| formula | symmetry | case | method | result |
|---|---|---|---|---|
| Heusler Fe2TiSi | - | - | DFT (PBEsol) | min. optical phonon freq. at Γ (imag. as negative) 300.7 1/cm |
| orthorhombic ordered TaW0.5Mo0.5C2 | No. 25 | - | DFT (PBEsol) | min. optical phonon freq. at Γ (imag. as negative) 92.45 1/cm; λ_e-ph 0.963; average distance an electron travels between collisions at 300 K 2.771 nm |
| tetragonal Ga2Ni2La | No. 139 | - | DFT (PBEsol) | min. optical phonon freq. at Γ (imag. as negative) 49.23 1/cm |
| monoclinic CrV3Zr4Ge4 | No. 12 | at a pressure of 15 GPa | PET-OMAD-S (machine-learned potential) | min. optical phonon freq. at Γ (imag. as negative) -50.24 1/cm |